Computed values

| compound | symmetry | theory | result |
|---|---|---|---|
| AgHg2LuS2Se2 | #8 | PET-MAD-S 1.6 (machine-learned potential) | unit cell volume 435.8 Å³; number of atoms in the cell 16; volume per atom 27.24 Å³ |
| BaNi2PbSi | #107 | DFT (PBE) | unit cell volume 226.3 Å³; number of formula units Z 2 |
| Ta4W3 | #8 | PET-OMAD-S (machine-learned potential) | cell volume (Z = 2) 234.3 Å³; volume per atom 16.74 Å³ |
| F3H3NP | #8 | r2SCAN+D4 | cell volume V (Z = 2) 201.0 Å³; volume per atom 12.56 Å³ |